At the r²SCAN level, V2FeNaO7 (P2/c) shows a magnetic moment of 0.00 μB/formula unit.
According to r²SCAN+U, TiLuO3 (Pnma) has a magnetic moment of 1.0 μB/formula unit.
According to r²SCAN, Al3ZnPd4 (I4/mmm) has a magnetic moment of 0.00 μB/formula unit.
At the r²SCAN level, ZrSnO4 (P2/c) shows a magnetic moment of 0.00 μB/formula unit.
According to PW91, Ni3Co3Fe2 (Pmmm) (remark: another spin order may be lower) has a magnetic moment of 12.07 μB/formula unit.
According to GGA-PBEsol, NiCoFe2 (P4/mmm) has a magnetic moment of 7.72 μB/formula unit.
According to LDA, NiPd3 (I4/mmm) has a magnetic moment of 1.62 μB/formula unit.
At the r²SCAN level, magnesium silver antimonide (P-43m) shows a magnetic moment of 0.00 μB/formula unit.